Simulation summary

* Ga1 Pd3 Sc2 (space group P-3m1, #164): DFT (r2SCAN) elastic modulus c11 176 GPa, elastic modulus c12 108 GPa, elastic modulus c13 106 GPa, elastic modulus c33 201 GPa, elastic modulus c44 4.9 GPa, elastic modulus c14 -1.3 GPa